DFT results

r²SCAN+rVV10 with HSE06 band edges predicts that a film of L12 VIr$_{3}$(110) on cubic La$_{2}$Hf$_{2}$O$_{7}$(110) (remark: this method failed a lab check: a barrier's change between two metals on one substrate) has an electron barrier of 2.18 eV and a hole barrier of 3.72 eV. r²SCAN with HSE06 band edges predicts that AuGa2 on Cd2SeTe(110) (remark: this method failed a lab check: a barrier's change between two contacts on one III–V crystal; this method failed a lab check: a barrier's change between two nitrides or other such compounds on Si or Ge) has an electron barrier of 0.02 eV and a hole barrier of 1.08 eV. r²SCAN with HSE06 band edges gives a ScPd$_{3}$/InP(001) Schottky junction (remark: this method failed its lab check) an electron barrier of 0.25 eV and a hole barrier of 1.08 eV. r²SCAN with HSE06 band edges predicts that a NbC/Si(001) Schottky junction (remark: this method failed its lab check) has an electron barrier of 0.22 eV and a hole barrier of 0.90 eV. r²SCAN with HSE06 band edges predicts that Ni2Si on Ge(111) has an electron barrier of 0.54 eV and a hole barrier of 0.11 eV. r²SCAN+rVV10 with HSE06 band edges gives a film of trigonal Sb$_{2}$Te(0001) on tetragonal Ca$_{2}$ZnN$_{2}$(001) (remark: this method failed a lab check: a barrier's change between two metals on one substrate) an electron barrier of 1.23 eV and a hole barrier of 0.37 eV. r²SCAN with HSE06 band edges predicts that a Ti$_{5}$Si$_{3}$/Si(001) Schottky junction, with As segregated at the interface (remark: this method failed its lab check) has an electron barrier of 0.22 eV and a hole barrier of 0.89 eV. r²SCAN with HSE06 band edges predicts that TiAl on BeTe(110) (remark: this method failed a lab check: a barrier's change between two contacts on one III–V crystal; this method failed a lab check: a barrier's change between two nitrides or other such compounds on Si or Ge) has an electron barrier of 0.97 eV and a hole barrier of 1.44 eV. r²SCAN+rVV10 with HSE06 band edges predicts that P63/mmc NiAs(10-10) on P-1 HfZrO4(001) [baddeleyite (001)] (remark: this method failed a lab check: a barrier's change between two metals on one substrate) has an electron barrier of 1.78 eV and a hole barrier of 3.59 eV. r²SCAN+rVV10 with HSE06 band edges gives Pnma Ni2Si(001) on Cc Cu2SiS3(010) (remark: this method failed a lab check: a barrier's change between two metals on one substrate) an electron barrier of 1.66 eV and a hole barrier of 0.84 eV. r²SCAN+rVV10 with HSE06 band edges gives P-6m2 LiPd(10-10) on Cm AlGa3N4(010) [wurtzite (11-20)] (remark: this method failed a lab check: a barrier's change between two metals on one substrate) an electron barrier of 1.53 eV and a hole barrier of 2.20 eV. r²SCAN with HSE06 band edges gives a Sc$_{2}$Pt/ZnTe(001) Schottky junction (remark: this method failed its lab check) an electron barrier of 0.57 eV and a hole barrier of 1.39 eV. r²SCAN+rVV10 with HSE06 band edges predicts that a film of rock-salt ErAs(100) on cubic NaBr(100) (remark: this method failed a lab check: a barrier's change between two metals on one substrate; 4f levels left out) has an electron barrier of 1.37 eV and a hole barrier of 3.97 eV. r²SCAN with HSE06 band edges gives WRh3 on AlN(000-1) (remark: this method failed its lab check) an electron barrier of 2.53 eV and a hole barrier of 3.08 eV. r²SCAN+rVV10 with HSE06 band edges predicts that P-421c Pd4S(100) on I4mm BaSrTi2O6(100) [perovskite (110)] (remark: this method failed a lab check: a barrier's change between two metals on one substrate) has an electron barrier of 0.20 eV and a hole barrier of 3.10 eV. r²SCAN+rVV10 with HSE06 band edges predicts that a film of tetragonal MnIr(112) on cubic SrTiO$_{3}$(110) (remark: this method failed a lab check: a barrier's change between two metals on one substrate) has an electron barrier of 0.404 eV and a hole barrier of 2.93 eV. r²SCAN with HSE06 band edges predicts that a NbCr$_{2}$/6H-SiC(000$\bar{1}$) Schottky junction (remark: this method failed its lab check) has an electron barrier of 1.09 eV and a hole barrier of 1.82 eV. r²SCAN+rVV10 with HSE06 band edges predicts that a film of β-Ta$_{2}$N(10$\bar{1}$0) on tetragonal Zn$_{3}$P$_{2}$(001) (remark: this method failed a lab check: a barrier's change between two metals on one substrate) has an electron barrier of 0.79 eV and a hole barrier of 0.38 eV. r²SCAN with HSE06 band edges gives a HfGa$_{3}$/H-terminated diamond(001) Schottky junction (remark: this method failed its lab check) an electron barrier of 5.01 eV and a hole barrier of 0.29 eV. r²SCAN with HSE06 band edges gives V2H on AlGaAs2(110) (remark: this method failed its lab check) an electron barrier of 0.67 eV and a hole barrier of 1.07 eV. r²SCAN with HSE06 band edges predicts that a NbB$_{2}$/InAs(110) Schottky junction (remark: this method failed a lab check: a barrier's change between two contacts on one III–V crystal; this method failed a lab check: a barrier's change between two nitrides or other such compounds on Si or Ge) has an electron barrier of -0.627 eV and a hole barrier of 0.876 eV. r²SCAN+rVV10 with HSE06 band edges gives a film of cubic RuAl(100) on orthorhombic SrHfO$_{3}$(010) (remark: this method failed a lab check: a barrier's change between two metals on one substrate) an electron barrier of 2.84 eV and a hole barrier of 2.90 eV. r²SCAN with hybrid band edges predicts that GaN with an a-Ta$_{0.9}$La$_{0.1}$O$_{2.4}$ overlayer (remark: a learned potential made the glass; this method failed a lab check: barrier for electrons) has an electron barrier of 1.288 eV. r²SCAN+rVV10 with HSE06 band edges predicts that a film of hexagonal SrAg$_{5}$(10$\bar{1}$0) on hexagonal MoS$_{2}$(0001), coincidence cell 2 (remark: this method failed a lab check: a barrier's change between two metals on one substrate) has an electron barrier of 0.445 eV and a hole barrier of 1.00 eV. r²SCAN+rVV10 with HSE06 band edges predicts that I41md NbAs(001) on P213 RuSi(100) (remark: this method failed a lab check: a barrier's change between two metals on one substrate) has an electron barrier of 0.429 eV. r²SCAN+rVV10 with HSE06 band edges gives I4/mcm CoSn2(101) on R-3 Ba2BiSbO6(10-14) (remark: this method failed a lab check: a barrier's change between two metals on one substrate) an electron barrier of 1.24 eV and a hole barrier of 1.46 eV. DFT-HSE06 gives Si→Sn substitution at the CoSi$_{2}$(001)/Si(001) interface (0.5 ML Co model) (1.69 × 10¹⁴ atoms per square centimeter) (remark: an idealized interface; the same calculation in r2SCAN failed its lab check) an electron barrier of 0.77 eV and a hole barrier of 0.39 eV. r²SCAN+rVV10 with HSE06 band edges gives 1L GaS on a 1T-TaS$_{2}$ electrode (remark: this method failed a lab check: a barrier's change between two contacts, against spectra) an electron barrier of 1.655 eV and a hole barrier of 1.619 eV. r²SCAN with hybrid band edges predicts that 4H-SiC with an a-Y$_{0.9}$Mg$_{0.1}$O$_{1.45}$ overlayer (remark: a learned potential made the glass; this method failed a lab check: barrier for electrons) has an electron barrier of -0.118 eV. r²SCAN+rVV10 with HSE06 band edges gives monolayer MoS2 on Tl(0001) (remark: this method failed a lab check: a barrier's change between two contacts, against spectra) an electron barrier of 0.219 eV and a hole barrier of 1.858 eV. r²SCAN with HSE06 band edges predicts that a ScSn$_{2}$/AlAs(001) Schottky junction (remark: this method failed its lab check) has an electron barrier of 0.44 eV and a hole barrier of 1.55 eV. r²SCAN+rVV10 with HSE06 band edges gives a film of tetragonal TaO$_{2}$(100) on chalcopyrite ZnSnSb$_{2}$(110) (remark: this method failed a lab check: a barrier's change between two metals on one substrate) an electron barrier of 0.17 eV and a hole barrier of 0.19 eV.